DFT results

We ran r2SCAN+rVV10 on TlPbSeI (R3m) and found that its electron effective mass in the ab plane is 0.36 m₀ and its electron mass parallel to the c-axis is 0.69 m₀.